First-principles data

Task: estimate the r2SCAN+rVV10 result for F-43m CuI(110) on P42/nmc ZrO2(001), fit 2.
Answer: W_sep 0.276 J/m², smallest cross-interface atomic separation 1.96 Å and potential step due to the interface dipole 0.0948 eV

Q: What does r2SCAN+rVV10 give for body-centered tetragonal In (101)/C15 LuIr2 (111), lattice match 3?
A: The W_sep is 2.50 J/m², the smallest cross-interface atomic separation is 2.66 Å and the work function of In minus that of LuIr2 is -1.55 eV.